Calculated properties

Crystal & Space group & Theory & Remark & Result \\
\hline
HgAsP & P3m1 & LDA & doubtful: it relaxed to a cell whose proportions differ from the given one's by over 8% & volume of the conventional unit cell 65.98 Å³; number of formula units Z 1 \\
Ba2WPN5 & P21/c, #14 & r2SCAN & - & volume of the conventional unit cell 630.7 Å³; number of formula units Z 4 \\
Cd2PbS2Te & I-4m2, #119 & r2SCAN+rVV10 & - & volume of the conventional unit cell (12 atoms) 376.8 Å³ \\
BiO2 & C2/c & SevenNet-l3i5 (machine-learned potential) & - & volume of the conventional unit cell (24 atoms) 356.6 Å³ \\
TlPt2Se3 & P-3m1, #164 & r2SCAN & - & volume of the conventional unit cell (Z = 2) 290.5 Å³; volume per atom 24.21 Å³ \\
Ga2AlAs2Sb & I-4m2 & PET-OMAD-S (machine-learned potential) & - & volume of the conventional unit cell (12 atoms) 295.5 Å³ \\
VSnO4 & Cmmm, #65 & SevenNet-0 (machine-learned potential) & - & volume of the conventional unit cell 137.2 Å³; number of formula units Z 2 \\
Cs2PdI6 & I4/mmm, #139 & r2SCAN+rVV10 & - & volume of the conventional unit cell (Z = 2) 724.0 Å³; volume per atom 40.22 Å³ \\
RbHS & P21/m, #11 & PBEsol & - & volume of the conventional unit cell 153.0 Å³; number of formula units Z 2 \\
Na2TlSb & Fm-3m, #225 & HSE06 & - & volume of the conventional unit cell 432.2 Å³; number of atoms in the cell 16 \\
chalcopyrite ZnGeAs2 & I-42d & PBE+D3 & - & volume of the conventional unit cell 364.0 Å³; number of atoms in the cell 16 \\
NiAs-type BaO & P63/mmc, #194 & HSE06 & - & volume of the conventional unit cell 81.69 Å³; number of atoms in the cell 4 \\
Ti5VPb2O & Cm & r2SCAN & - & volume of the conventional unit cell (Z = 2) 292.0 Å³; volume per atom 16.22 Å³ \\
AuGaSe2 & P3m1, #156 & LDA & - & volume of the conventional unit cell 97.76 Å³; number of formula units Z 1 \\
Al2PSb & P-4m2, #115 & PBE & - & volume of the conventional unit cell 100.7 Å³; number of formula units Z 1 \\
Nb6Si & C2/m & r2SCAN & - & volume of the conventional unit cell (56 atoms) 975.5 Å³ \\